According to r2SCAN+rVV10, Au3Si (Pm-3m) has a unit cell volume of 67.36 Å³ and a number of formula units Z of 1.
According to DFT-PBEsol, ScBa2O4 (No. 139) has a volume of the unit cell of 224.9 Å³ and a number of formula units Z of 2.
According to r2SCAN+rVV10, spinel lithium zinc chloride has a cell volume V (Z = 8) of 1076 Å³ and a volume per atom of 19.22 Å³.
At the PET-MAD-S 1.6 (machine-learned potential) level, Mg5SeS2Te2 (Imm2) shows a conventional cell volume of 548.1 Å³ and a number of atoms in the cell of 20.
According to EAM (force field), Ni4Au (No. 71) has a unit cell volume of 121.6 Å³ and a number of atoms in the cell of 10.
At the DFT-r2SCAN level, B33 CuZr shows a unit cell volume (8 atoms) of 139.2 Å³ and a volume per atom of 17.40 Å³.
According to optB88-vdW, Sn2InAg9 (No. 187) has a unit cell volume (12 atoms) of 239.9 Å³.
At the MACE-MPA-0 (machine-learned potential) level, Al5Ni2Zr (No. 139) shows a volume of the conventional unit cell (16 atoms) of 235.7 Å³.